{"compound": "Ba₂NpO₅", "space_group": "C2/c, no. 15", "system": "gap: HSE06, wavelength: 231, period: 93, width: 28, height: 140", "method": "r²SCAN with the gap of HSE06, with independent particles", "refractive index n of the film at 231 nm": 2.58, "extinction coefficient k of the film at 231 nm": 0.32}